Q: What does HSE06 give for cubic BaSnO3?
A: The lattice thermal conductivity in its best direction at 300 K by the Boltzmann equation in HSE06 is 7.95 W/(m K).

Q: What does r2SCAN give for orthorhombic Ba4Ag3Sn in Pmm2, no. 25 (remark: metallic, and in good metals electrons carry most of the heat)?
A: The bulk over shear modulus is 2.04, the longitudinal sound speed is 2.71 km/s, the transverse sound speed is 1.48 km/s, the mean sound speed is 1.65 km/s, the Debye temperature is 146 K and the minimum lattice thermal conductivity is 0.28 W/(m K).